Computed values

r2SCAN+rVV10 run on Pa₂Rb₂Te₅ (space group Cmce) finished: on-site magnetic moment m_Pa = 0.98 Bohr magnetons
r2SCAN+U run on UBaCl₆ (space group R3̄) finished: on-site magnetic moment m_U = 1.89 Bohr magnetons
DFT (r2SCAN) run on Zn₃RuZr₂ (space group R3̄m) finished: on-site magnetic moment m_Zr = 0.43 Bohr magnetons, on-site magnetic moment m_Ru = -0.23 Bohr magnetons
DFT (r2SCAN) run on Na3Ba(O2)4 (space group I4/mmm) finished: on-site magnetic moment m_O = 0.27 Bohr magnetons
r2SCAN+rVV10 run on ScCa₃Te₄ (space group Cmmm) finished: on-site magnetic moment m_Sc = 0.15 Bohr magnetons
DFT (r2SCAN) run on BaCuPuS3 (space group Cmcm) finished: on-site magnetic moment m_Pu = 4.72 Bohr magnetons
DFT (r2SCAN) run on V₂S₃ (space group C2/c) finished: on-site magnetic moment m_V = 1.78 Bohr magnetons
DFT (r2SCAN) run on Ru₂UAc (space group R3̄m) finished: on-site magnetic moment m_U = 0.69 Bohr magnetons, on-site magnetic moment m_Ru = -0.17 Bohr magnetons
r2SCAN+U run on K2NaMnF6 (space group I4/mmm) finished: on-site magnetic moment m_Mn = 3.29 Bohr magnetons
DFT (r2SCAN) run on Ca2HfRuO6 (space group P21/c) finished: on-site magnetic moment m_Ru = 1.16 Bohr magnetons
r2SCAN+U run on PuInRb₂Cl₆ (space group P2₁/c) finished: on-site magnetic moment m_Pu = 4.72 Bohr magnetons
DFT (r2SCAN) run on Cu13Fe2Ge2S16 (space group P-43m) finished: on-site magnetic moment m_Fe = 3.25 Bohr magnetons